First-principles data

Al5Y4Ba [No. 123] by r²SCAN → states at the Fermi level 0.45 per eV per atom
SnBeAg2SeS3 [No. 8] by HSE → calculated band gap 1.22 eV
NaYP2O7 (sodium yttrium pyrophosphate) [No. 4] by r²SCAN → mean phonon frequency (Na) 162 cm-1, mean phonon frequency (Y) 187 cm-1, mean phonon frequency (P) 647 cm-1, mean phonon frequency (O) 507 cm-1
amorphous Zr46Hf31Ta23 oxide by r2SCAN+rVV10 (remark: a learned potential made the glass) → density 7.36 g/cm³